| Formula | Space group | System | Functional | Remark | Result |
|---|---|---|---|---|---|
| Y2Cu4AgGa3 | P-4m2, no. 115 | - | r2SCAN meta-GGA | - | elastic constant (C11) 124 GPa; elastic constant (C12) 83.4 GPa; elastic constant (C13) 92.9 GPa; elastic constant (C33) 131 GPa; elastic constant (C44) 36.9 GPa; elastic constant (C66) 36.0 GPa |
| LaLuO3(100) with a Dy2O2Te(103) overlayer | - | - | r2SCAN+rVV10 with HSE06 band edges | 4f levels left out | valence offset (film less substrate) 2.67 eV; conduction offset (film less substrate) -2.22 eV |
| VRuAs | F-43m, no. 216 | H(i) defect, at the allowed chemical potentials that minimize its formation energy | r2SCAN with HSE06 band edges | further charges may be stable | formation energy with Fermi level in mid gap 1.53 eV |
| Sc2CoSn2 | I41/amd | - | r2SCAN with spin–orbit coupling | - | spin magnetisation 0.11 T |